DFT results

| Formula | Space group | Theory | Remark | Result |
|---|---|---|---|---|
| Y2RhIrB2N2 | P-4m2 | r²SCAN | - | number of electrons in occupied 2p states per B atom 2.2; band center ε_2p − E_F of occupied B states -4.92 eV; number of electrons in occupied 2p states per N atom 4.1; band center ε_2p − E_F of occupied N states -4.38 eV |
| Mg7In2Ga | P3m1 | r²SCAN | metallic, and in good metals electrons carry most of the heat | Pugh's ductility index (B/G) 2.45; longitudinal sound velocity 4.45 km/s; S-wave velocity V_S 2.28 km/s; average speed of sound 2.56 km/s; θ_D 267 K; minimum lattice contribution to the thermal conductivity 0.62 W m-1 K-1 |
| Y2Sc2O | P4/mmm | MACE-MPA-0 (machine-learned potential) | - | bulk modulus B 75 GPa |
| Cu2GaAl2 | P-3m1 | r²SCAN | - | N(E) within ~0.2 eV of E_F 0.264 states/eV per atom; intraband plasma frequency ω_p (isotropic average) 6.720 eV; basal-plane Drude plasma energy ħω_p 7.219 eV; intraband plasma energy for polarisation parallel to the c axis 5.591 eV; directionally averaged resistivity–mean free path product 11.64 10⁻¹⁶ Ω m²; resistivity–mean free path product in the basal plane 10.29 10⁻¹⁶ Ω m² |